{"compound": "SnGe3", "space_group": "P-6m2", "method": "DFT (PBE)", "unit cell volume [Å³]": 216.4, "number of formula units Z": 2}
{"compound": "Ca2TiBiO6", "space_group": "Fm-3m", "method": "DFT (PBEsol)", "cell volume V [Å³]": 538.7, "number of atoms in the cell": 40}
{"compound": "CdSnCl6", "space_group": "P312", "method": "DFT (PBEsol)", "cell volume V (8 atoms) [Å³]": 193.9}
{"compound": "PbSb", "space_group": "P4/mmm", "method": "DFT (PBE)", "volume of the conventional unit cell [Å³]": 64.31, "number of formula units Z": 1}
{"compound": "RuBC", "space_group": "P-6m2", "method": "MACE-MPA-0 (machine-learned potential)", "remark": "doubtful: it relaxed to a cell whose proportions differ from the given one's by over 8%", "unit cell volume (3 atoms) [Å³]": 25.56}
{"compound": "PbCd5Se2S3Te", "space_group": "Cm", "method": "DFT (PBE)", "unit-cell volume [Å³]": 736.0, "number of formula units Z": 2}
{"compound": "GeSn2Se2Te", "space_group": "P3m1", "method": "PET-OMAD-S (machine-learned potential)", "cell volume V [Å³]": 157.9, "number of atoms in the cell": 6}
{"compound": "TiNbC2", "space_group": "R-3m", "method": "DFT (r2SCAN)", "unit cell volume (hexagonal axes) [Å³]": 128.5, "number of atoms in the cell": 12}
{"compound": "wurtzite zinc monosulfide", "space_group": "P63mc", "method": "PBEsol+D3(BJ)", "cell volume V [Å³]": 74.94, "number of formula units Z": 2}
{"compound": "Mo3Ru6Co", "space_group": "P3m1", "method": "PET-OMat-S (machine-learned potential)", "unit cell volume [Å³]": 141.6, "number of formula units Z": 1}
{"compound": "NiCu2Ag", "space_group": "P2/m", "method": "DFT (PBEsol)", "cell volume V [Å³]": 99.67, "number of atoms in the cell": 8}
{"compound": "Ti2CSb", "space_group": "R-3m", "method": "LAK", "cell volume V (hexagonal axes, Z = 3) [Å³]": 187.4}
{"compound": "SrCuIn5", "space_group": "P4/mmm", "method": "DFT (r2SCAN)", "cell volume V [Å³]": 174.2, "number of atoms in the cell": 7}
{"compound": "ordered In0.8Al0.2P0.8As0.2", "space_group": "Imm2", "method": "DFT (PBEsol)", "conventional cell volume [Å³]": 496.5, "number of atoms in the cell": 20, "volume per atom [Å³]": 24.82}
{"compound": "ordered TaW0.5Mo0.5", "space_group": "P4/mmm", "method": "r²SCAN+SOC", "volume of the conventional unit cell [Å³]": 66.79, "number of atoms in the cell": 4}
{"compound": "HfSn3S4Se4", "space_group": "P3m1", "method": "r²SCAN+D3(BJ)", "conventional cell volume (12 atoms) [Å³]": 295.8}